Computed values

Compound, Space group, Theory, Remark, Bulk modulus [GPa]
triclinic Bi₂₄VSb₇Te₄₈, No. 1, r²SCAN+rVV10, -, 25
ScMo3, P3m1, r²SCAN, -, 185
Ca2InBiAs, P21/m, r²SCAN+rVV10, -, 48
cubic intermetallic Ti₆ZnSn, No. 200, r²SCAN, -, 112
orthorhombic RbVO(SO₄)₂, No. 19, r²SCAN, -, 28
tetragonal mercury zinc telluride Hg₂Zn₅Te₇, No. 119, Stillinger-Weber (force field), -, 49
Mn23C6, Fm-3m, r²SCAN, -, 156
I-Cu2WS4, I-42m, r²SCAN+rVV10, -, 32
monoclinic Ga₂SeS₂, No. 9, r²SCAN, -, 37
CrFe3Ir4, I4/mmm, PBEsol, doubtful, 250
monoclinic TiTeS, No. 11, r²SCAN+D4, -, 26
SrGaAsO, P63mc, r²SCAN, -, 65